1. monoclinic Bi6S2Te7 in C2/m: r²SCAN unit cell volume (Z = 2) 1044 Å³
2. hexagonal Ge2Mn6Si in P-62m: GGA-PBEsol volume of the conventional unit cell (9 atoms) 116.1 Å³